DFT results

| crystal | symmetry | theory | spin contribution to the Pd magnetic moment [μ_B] |
|---|---|---|---|
| cubic palladium (Pd) | Fm-3m | r2SCAN+D4 | 0.44 |